Q: What does HSE06 give for IrSe2TeY4 (space group P2/m, no. 10)?
A: The theoretical VBM–CBM gap is 0.0 eV.

Task: estimate the HSE06 result for PdTe2Ti (space group P21/c, no. 14).
Answer: theoretical VBM–CBM gap 0.3 eV

Task: estimate the r2SCAN result for CoLa2Y (space group Pnma, no. 62).
Answer: theoretical VBM–CBM gap 0.0 eV

Q: What does HSE06 give for CuSbSn (space group F-43m, no. 216)?
A: The theoretical VBM–CBM gap is 0.0 eV.